DFT results

With r²SCAN, we obtain for Co4AuAl5 [P4/mmm] a ρλ product along the least favorable axis of 25.7 ×10⁻¹⁶ Ω m².